DFT results

| formula | symmetry | method | remark | result |
|---|---|---|---|---|
| tin(IV) selenide | Pa-3, #205 | DFT (PBEsol) | doubtful | density of states N(E) averaged over approximately E_F ± 0.4 eV 0.447 states/eV per atom |
| ordered Zr0.75Ti0.25O2 | I-42m, #121 | hybrid DFT (HSE06) | - | calculated energy gap 5.20 eV |
| BaAl2TiO6 (barium aluminum titanium oxide) | R-3, #148 | PET-OMat-S (machine-learned potential) | - | lowest ω_opt(Γ) (< 0 if imaginary) 84.81 cm^-1; directionally averaged lattice thermal conductivity κ_L at 300 K 3.474 W/(m·K); κ_L (⊥ c, 300 K) 4.161 W/(m·K); phonon thermal conductivity along the c-axis at 300 K 2.100 W/(m·K); average lattice thermal conductivity of the isotopically pure crystal at 300 K 3.481 W/(m·K) |
| 6R-calcium disilicide | R-3m, #166 | DFT (r2SCAN) | - | principal EFG component V_zz at the Ca site -0.08 ×10²¹ V/m²; asymmetry parameter of the electric field gradient at Ca 0.00; magnitude of C_Q(Ca) 0.080 MHz; highest pure quadrupole resonance frequency of calcium 0.017 MHz |